DFT results

Q: What does r2SCAN give for HfAg₂Cd intermetallic (#225)?
A: The unit-cell volume is 297.8 Å³ and the number of formula units Z is 4.

Task: estimate the r2SCAN result for the strontium iron copper oxide Sr₃Fe₂CuO₈ (#47).
Answer: unit cell volume 168.4 Å³ and number of formula units Z 1

Task: estimate the HSE06+D3 result for SiCl₄ (silicon(IV) chloride) (#217).
Answer: volume of the unit cell (Z = 2) 366.7 Å³ and volume per atom 36.67 Å³

Q: What does PBE give for fcc nickel?
A: The conventional cell volume is 43.58 Å³, the number of atoms in the cell is 4 and the volume per atom is 10.89 Å³.